Sc5As4Se [I4/m], spin-orbit: if heavy
functional: r²SCAN
r2SCAN electron-phonon resistivity at 300 K in the lowest-resistivity direction, including any SOC correction: 16.22 μΩ cm
resistivity anisotropy ρ_max/ρ_min (r2SCAN, with any spin-orbit correction): 1.05
resistivity due to phonon scattering at 77 K, calculated with Ziman's formula: 1.65 μΩ cm
d ln ρe-ph/dT at T = 300 K (r2SCAN, SOC-corrected where applicable): 0.389 % per K
Drude momentum relaxation time of electrons at 300 K in r2SCAN, with any spin-orbit coupling correction included: 23.8 fs
r²SCAN intraband plasma frequency with spin-orbit coupling correction, if any: 3.50 eV

ZrNbB2S [P3m1], spin-orbit: if heavy
functional: r²SCAN
r2SCAN electron-phonon resistivity at 300 K in the lowest-resistivity direction, including any SOC correction: 17.69 μΩ cm
resistivity anisotropy ρ_max/ρ_min (r2SCAN, with any spin-orbit correction): 1.33
resistivity due to phonon scattering at 77 K, calculated with Ziman's formula: 1.72 μΩ cm
d ln ρe-ph/dT at T = 300 K (r2SCAN, SOC-corrected where applicable): 0.429 % per K
Drude momentum relaxation time of electrons at 300 K in r2SCAN, with any spin-orbit coupling correction included: 8.8 fs
r²SCAN intraband plasma frequency with spin-orbit coupling correction, if any: 5.37 eV

SrCaNi2H6 [Fm-3m], spin-orbit: if heavy
functional: r²SCAN
r2SCAN electron-phonon resistivity at 300 K in the lowest-resistivity direction, including any SOC correction: 4.54 μΩ cm
resistivity anisotropy ρ_max/ρ_min (r2SCAN, with any spin-orbit correction): 1.00
r2SCAN Ziman electron-phonon resistivity at 77 K, SOC-corrected where applicable: 0.18 μΩ cm
phonon-limited (1/ρ)(dρ/dT) at T = 300 K: 0.737 % per K
Drude momentum relaxation time of electrons at 300 K in r2SCAN, with any spin-orbit coupling correction included: 42.4 fs
r²SCAN intraband plasma frequency with spin-orbit coupling correction, if any: 5.04 eV

WC-type CrC
functional: r²SCAN
r2SCAN electron-phonon resistivity at 300 K in the lowest-resistivity direction, including any SOC correction: 10.67 μΩ cm

Ti3N [R-3c]
functional: r²SCAN
r2SCAN electron-phonon resistivity at 300 K in the lowest-resistivity direction, including any SOC correction: 53.91 μΩ cm